First-principles data

Crystal; Symmetry; Functional; Result
V2Se5; No. 65; DFT-PBEsol; "conventional cell volume 347.3 Å³; number of formula units Z 2"
LiSbSeS; Cc; PET-OMat-S (machine-learned potential); "conventional cell volume (Z = 4) 376.2 Å³; volume per atom 23.51 Å³"
RbCuTiP2; No. 115; MACE-MPA-0 (machine-learned potential); conventional cell volume (5 atoms) 129.4 Å³
SrLaCu2Ge12; I4/mmm; DFT (r2SCAN); "conventional cell volume 657.7 Å³; number of atoms in the cell 32"
ThMgAlH; No. 187; DFT (r2SCAN); "conventional cell volume 75.88 Å³; number of atoms in the cell 4; volume per atom 18.97 Å³"
Ba2AgAu6; No. 139; DFT (r2SCAN); "conventional cell volume 457.4 Å³; number of formula units Z 2"
Sr11Ru10O33; P-1; DFT (r2SCAN); conventional cell volume (Z = 1) 671.2 Å³
BiTaP2Cl2; P-6m2; DFT (LDA); "conventional cell volume (Z = 1) 117.8 Å³; volume per atom 19.64 Å³"
Cd2Hg3Te5; No. 44; MACE-MPA-0 (machine-learned potential); "conventional cell volume 738.2 Å³; number of formula units Z 2"
CaThBe2Si2; No. 164; DFT (r2SCAN); "conventional cell volume 114.5 Å³; number of formula units Z 1"
ordered Ta0.25Nb0.75Bi; No. 25; LAK; "conventional cell volume (8 atoms) 192.8 Å³; volume per atom 24.10 Å³"
La2Ir2Ag; No. 71; DFT (r2SCAN); "conventional cell volume 227.9 Å³; number of atoms in the cell 10"
ordered HfS1.5Se0.5; No. 44; r2SCAN+D3(BJ); "conventional cell volume 548.4 Å³; number of atoms in the cell 24"
Mn3Pt; No. 194; PET-OMat-S (machine-learned potential); conventional cell volume (Z = 2) 97.07 Å³
half-Heusler ZrRuTe; -; DFT-PBE; conventional cell volume (12 atoms) 252.2 Å³
BiGaO3; R3c; DFT (r2SCAN); "conventional cell volume (hexagonal axes) 363.9 Å³; number of atoms in the cell 30"
SrHfAu2; P4/mmm; r2SCAN+rVV10; "conventional cell volume 90.85 Å³; number of formula units Z 1; volume per atom 22.71 Å³"
Mg2Cd3HgTe6; No. 156; PET-OMat-S (machine-learned potential); "conventional cell volume 429.9 Å³; number of formula units Z 1"
NbI5; No. 2; DFT-PBEsol; conventional cell volume (12 atoms) 446.5 Å³
Zr3CoIr; C2/m; DFT (r2SCAN); "conventional cell volume 376.6 Å³; number of atoms in the cell 20"
AlB5As6; No. 38; rev-vdW-DF2; "conventional cell volume (Z = 2) 465.6 Å³; volume per atom 19.40 Å³"
La2CuTiO6; No. 119; hybrid DFT (HSE06); "conventional cell volume 523.2 Å³; number of atoms in the cell 40; volume per atom 13.08 Å³"
NaReO3; P4/mbm; hybrid DFT (HSE06); "conventional cell volume 223.2 Å³; number of formula units Z 4; volume per atom 11.16 Å³"
ordered Mg0.25Hg0.75Te; No. 215; r2SCAN+rVV10; "conventional cell volume 275.3 Å³; number of atoms in the cell 8; volume per atom 34.41 Å³"